First-principles data

thortveitite-type In$_2$Ge$_2$O$_7$
functional: G0W0 with the Bethe-Salpeter equation (from r2SCAN)
calculated G0W0+BSE optical gap: 4.25 eV
lowest G₀W₀-BSE excitation energy at Q = 0: 4.25 eV
calculated exciton binding energy included in the optical gap: 0.28 eV
experiment: band gap = 4.43 eV